CuLuSi [P63mc, no. 186] (+2% (0001) biaxial strain) was studied in LDA (VWN), where its density of states within about 0.2 eV of the Fermi level equals 0.173 states/eV per atom. Within MS-PBEl, rock salt CNb (-0.8% (110) biaxial strain) is found to have a density of states within about 0.2 eV of the Fermi level of 0.348 states/eV per atom, a mean Fermi velocity of 8.455 10⁵ m/s, an energy relative to the unstrained cell of 2.885 meV/atom and a mean in-plane stress, positive in tension of -5.175 GPa. Within PBEsol, Mn3Ti5 [P4/mmm, no. 123] is found to have a density of states within about 0.2 eV of the Fermi level of 1.325 states/eV per atom. CuF6Pt [R-3, no. 148] (-2% uniaxial strain parallel to [0001]) was studied in MS1, where its density of states within about 0.2 eV of the Fermi level equals 0.617 states/eV per atom, its spin polarisation near the Fermi level equals -100 % and its largest spin moment on one atom equals 0.811 μB. Within mBEEF, AlHf4Ni [I422, no. 97] is found to have a density of states within about 0.2 eV of the Fermi level of 1.063 states/eV per atom. Within HSE06, Cu2HgS4Sb [I-42m, no. 121] is found to have a density of states within about 0.2 eV of the Fermi level of 0.337 states/eV per atom. Within r²SCAN+D4, SbSe3Te [P21/m, no. 11] (under 6 GPa) is found to have a density of states within about 0.2 eV of the Fermi level of 0.149 states/eV per atom. PdNiPtSi2 [Pmc21] (-1.2% biaxial strain in the (100) plane) was studied in HSE06, where its density of states within about 0.2 eV of the Fermi level equals 0.103 states/eV per atom, its energy relative to the unstrained cell equals 2.187 meV/atom and its mean in-plane stress, positive in tension equals -2.252 GPa. Al3Co2Ni [P4/mmm, no. 123] was studied in LDA, where its density of states within about 0.2 eV of the Fermi level equals 0.561 states/eV per atom. Within SOGGA, Ga2Zr [Cmcm, no. 63] is found to have a density of states within about 0.2 eV of the Fermi level of 0.604 states/eV per atom. Fe2MnNZn [P4/mmm, no. 123] was studied in vdW-DF-C09, where its density of states within about 0.2 eV of the Fermi level equals 1.191 states/eV per atom, its spin polarisation near the Fermi level equals -24.82 % and its largest spin moment on one atom equals 2.679 μB. Within HSE06+D3(BJ), Sb3Se4 [R-3m] (-3.6% uniaxial strain along [11-20]) is found to have a density of states within about 0.2 eV of the Fermi level of 0.198 states/eV per atom.